Calculated properties

Calculations on Fe2PtNi3 (space group P4/mmm) with PBEsol (remark: another spin order may be lower) yield a magnetic moment per formula unit of 7.30 μB. With r2SCAN, we obtain for URh2Sn (space group Pnma) a magnetic moment per formula unit of 0.00 μB.